| Compound | Symmetry | Theory | Result |
|---|---|---|---|
| Mg3SbAsP4 | P-43m | DFT-PBE | cell volume V (Z = 1) 220.4 Å³ |
| TlO(OH) | R3m | r²SCAN+rVV10 | cell volume V (hexagonal axes, 12 atoms) 147.4 Å³; volume per atom 12.28 Å³ |